1. BaNd2MnSeS4 (I4/mcm, #140), substrate: Si(001): DFT (r2SCAN) in-plane strain for the best simple epitaxial match to the silicon (001) substrate 4.0 %, strain ε of the best symmetry-retaining coincidence lattice with Si(001) 4.0 %, misfit strain for the best simple symmetry-preserving match to Si(001) 4.0 %, area of the smallest cell lattice-matched to silicon (001) to within 2% 133 Å²